First-principles data

With PET-OMat-S (machine-learned potential), we obtain for CdLi2SiTe4 (I-42m) a volume of 31 Å³/atom.
Calculations on Ag5Fe3F14 (R-3m) with r2SCAN meta-GGA yield a volume of 14 Å³/atom.